Simulation summary

Si2BAs [I-42d] by HSE06 -> calculated least direct gap 0.63 eV
Ce2AgAuSn2 [P3m1] by PBEsol -> volume 24.0 Å³/atom
Zn2Cd3SSe4 [Imm2] by PET-MAD-S 1.6 (machine-learned potential) -> bulk modulus 55 GPa
Ba2CuGa3Al4 [P-4m2] by r2SCAN -> nearest neighbours (Cu–Al) 2.59 Å, nearest neighbours (Ga–Al) 2.59 Å, nearest neighbours (Ba–Ga) 3.42 Å
Ba3Zn2As4 [C2/m], neutral Zn vacancy (V_Zn), Zn-rich conditions by r²SCAN+rVV10 -> unrelaxed formation energy 2.12 eV, change of net moment 0.0 μB
PdAu4 [Immm] by PET-OMAD-S (machine-learned potential) -> lowest optical phonon at the zone centre (negative if imaginary) 56.34 cm⁻¹
SrCoTeO6 [C2] by r²SCAN + SOC -> magnetic anisotropy constant 0.29 MJ/m³, magnetic anisotropy energy 0.22 meV per magnetic atom
LiCu2Sb2 [I4/mmm] by PBEsol -> volume 20.5 Å³/atom
1T-SnS2, Fe on the Sn site (Fe_Sn) by r²SCAN+rVV10 with HSE06 band edges (remark: further charges may be stable) -> unpaired electrons (charge +4) 2, unpaired electrons (charge 0) 2, unpaired electrons (charge -1) 1
Na3Mn4F12 [Im-3] by r²SCAN+U -> interband ε2 (3 eV) 0.04, interband ε2 (5 eV) 0.05
layered antiperovskite Na4OI2, hole-type charge carriers by HSE06 + SOC -> Seebeck coefficient at 900 K (doping 1e+18 per cm³) 854 μV/K, Seebeck coefficient at 900 K (doping 1e+19 per cm³) 656 μV/K, Seebeck coefficient at 900 K (doping 1e+20 per cm³) 458 μV/K, Seebeck coefficient at 900 K (doping 1e+21 per cm³) 263 μV/K
C13H8N2O5 [P-1] by r²SCAN+rVV10 -> electrons per atom (filled shells, N 2p) 1.9, band centre from the valence band top (filled shells, N 2p) -7.50 eV